DFT results

## Sc4P3Te (R-3m, rhombohedral)
r2SCAN+rVV10 results
surface energy γ of the lowest-energy face in its most stable termination: 0.88 J/m2
work function of the most stable termination of the lowest-energy surface: 3.75 eV